K₂Pd₃As (potassium palladium arsenide) (space group R3̄m, No. 166) by r2SCAN -> energy above hull (E_hull) 0.0 meV atom⁻¹, cohesive energy Ec 3.15 eV per atom, total density of states (TDOS) at EF 0.23 per eV per atom, band-structure Sommerfeld coefficient γ_band 3.18 mJ/(mol K²), mass density 6.64 g/cm^3
CsFePuS₃ (cesium iron plutonium sulfide) (space group P2₁/m, No. 11) by r²SCAN+rVV10 -> energy above hull (E_hull) 34 meV atom⁻¹, cohesive energy Ec 4.59 eV per atom, total density of states (TDOS) at EF 0.12 per eV per atom, band-structure Sommerfeld coefficient γ_band 1.74 mJ/(mol K²), mass density 5.15 g/cm^3, formation energy per atom including spin-orbit coupling -1.483 eV per atom
La₄GeN₂ (space group Cmcm, No. 63) by r2SCAN -> energy above hull (E_hull) 66 meV atom⁻¹, cohesive energy Ec 5.32 eV per atom, total density of states (TDOS) at EF 0.53 per eV per atom, band-structure Sommerfeld coefficient γ_band 8.75 mJ/(mol K²), mass density 6.71 g/cm^3
V5Mo4Rh (space group P4/mmm) by r2SCAN -> energy above hull (E_hull) 40 meV atom⁻¹, cohesive energy Ec 5.32 eV per atom, total density of states (TDOS) at EF 0.68 per eV per atom, band-structure Sommerfeld coefficient γ_band 16.1 mJ/(mol K²), mass density 8.69 g/cm^3